First-principles data

We ran PET-OMAD-S (machine-learned potential) on RhVNb2 (P4/mmm) (+4.5% biaxial strain in the (001) plane, other dimensions held) (remark: without LO-TO splitting) and found that its highest Γ-point phonon frequency is 244 1/cm.

We ran r2SCAN+U on elpasolite CrNaK2F6 (remark: has imaginary modes; without LO-TO splitting) and found that its highest Γ-point phonon frequency is 564 1/cm.

We ran PBEsol on RhRuTi2 (Fm-3m) (remark: without LO-TO splitting) and found that its highest Γ-point phonon frequency is 257 1/cm.

When Zr2LaN3 (I4/mmm) is calculated with MACE-MPA-0 (machine-learned potential) (remark: without LO-TO splitting), the highest Γ-point phonon frequency is 478 1/cm.

When Nb2GaAlO8 (Cm) is calculated with PET-MAD-S 1.6 (machine-learned potential) (remark: without LO-TO splitting), the highest Γ-point phonon frequency is 903 1/cm.

When AlIn5As6 (P3m1) (-1.5% uniaxial strain along [1-100]) is calculated with PET-MAD-S 1.6+D3(BJ) (machine-learned potential) (remark: without LO-TO splitting), the highest Γ-point phonon frequency is 370 1/cm.

When W3MoO12 (Pmmm) is calculated with vdW-DF (remark: without LO-TO splitting), the highest Γ-point phonon frequency is 986 1/cm.

When SrN2 (C2/c) is calculated with HSEsol (remark: without LO-TO splitting), the highest Γ-point phonon frequency is 1684 1/cm.

We ran r2SCAN on Ga2MgSe4 (Fd-3m) (remark: without LO-TO splitting) and found that its highest Γ-point phonon frequency is 287 1/cm.

When AlGaLi2Se2S2 (C2) is calculated with MACE-MPA-0 (machine-learned potential) (remark: without LO-TO splitting), the highest Γ-point phonon frequency is 404 1/cm.

When YbBr2 (Pbcn) is calculated with r2SCAN+rVV10 (remark: without LO-TO splitting), the highest Γ-point phonon frequency is 160 1/cm.

When Mn2Ge (P63/mmc) (+1% biaxial strain in the (0001) plane) is calculated with SevenNet-0 (machine-learned potential) (remark: without LO-TO splitting), the highest Γ-point phonon frequency is 216 1/cm.

We ran r2SCAN+rVV10 on AuRbI3 (C2/m) (remark: without LO-TO splitting) and found that its highest Γ-point phonon frequency is 192 1/cm.

When HgRbLiTe (F-43m) is calculated with SevenNet-0+D3(BJ) (machine-learned potential) (remark: without LO-TO splitting), the highest Γ-point phonon frequency is 116 1/cm.

We ran PET-OMat-S (machine-learned potential) on CoRh2Mo3 (P-6m2) (at 8 GPa) (remark: without LO-TO splitting) and found that its highest Γ-point phonon frequency is 263 1/cm.

We ran r2SCAN on SrZrF6 (Fm-3m) (remark: without LO-TO splitting) and found that its highest Γ-point phonon frequency is 617 1/cm.

When L12 Al3Ti (-0.5% biaxial strain in the (001) plane) is calculated with PBEsol (remark: without LO-TO splitting), the highest Γ-point phonon frequency is 358 1/cm.

When WAl (P4/nmm) is calculated with LDA (remark: without LO-TO splitting), the highest Γ-point phonon frequency is 369 1/cm.

We ran r2SCAN+U on CrAlMnO4 spinel (Imma) (remark: without LO-TO splitting) and found that its highest Γ-point phonon frequency is 727 1/cm.

We ran r2SCAN+rVV10 on In2CdSe4 (I-42m) (remark: without LO-TO splitting) and found that its highest Γ-point phonon frequency is 218 1/cm.

When AuSrP (P-6m2) is calculated with HSE06 (remark: without LO-TO splitting), the highest Γ-point phonon frequency is 220 1/cm.

We ran SevenNet-0 (machine-learned potential) on Cs3FCl2 (P-3m1) (remark: without LO-TO splitting) and found that its highest Γ-point phonon frequency is 168 1/cm.

When Ca2SiTe4 (I-42m) is calculated with PBEsol (remark: without LO-TO splitting), the highest Γ-point phonon frequency is 364 1/cm.

We ran MACE-MPA-0 (machine-learned potential) on Cr5Ru3 (Cmmm) (remark: without LO-TO splitting) and found that its highest Γ-point phonon frequency is 226 1/cm.